{"compound": "RhRuZrMg", "space_group": "P4/nmm, #129", "method": "AM05", "remark": "doubtful: it includes the strain energy of another functional's geometry", "relative energy vs. F-43m ordering [meV/atom]": 3.852}